[r²SCAN+rVV10] In4Bi3As (P-43m, cubic) (remark: only rough, in a semimetal): ratio of the second-greatest to the greatest of the three principal plasma energies = 1
[r2SCAN] LaZnO (R-3m, rhombohedral): ratio of the second-greatest to the greatest of the three principal plasma energies = 1, share of sunlight that a flat surface absorbs = 51 %, transmittance of daylight through a film 10 nm thick = 55 %, plasmonic quality −ε1/ε2 at 633 nm = 0.00, reflectance at 633 nm = 49 %, contrast of the reflectance between polarisations at 633 nm = 21 points
[r²SCAN+rVV10] CaSb3O6 (R-3): ratio of the second-greatest to the greatest of the three principal plasma energies = 1, share of sunlight that a flat surface absorbs = 80 %, transmittance of daylight through a film 10 nm thick = 81 %, plasmonic quality −ε1/ε2 at 633 nm = 0.00, reflectance at 633 nm = 17 %, contrast of the reflectance between polarisations at 633 nm = 5 points
[r2SCAN] trigonal V6C5: ratio of the second-greatest to the greatest of the three principal plasma energies = 1, share of sunlight that a flat surface absorbs = 42 %, transmittance of daylight through a film 10 nm thick = 24 %, plasmonic quality −ε1/ε2 at 633 nm = 0.04, reflectance at 633 nm = 56 %, contrast of the reflectance between polarisations at 633 nm = 4 points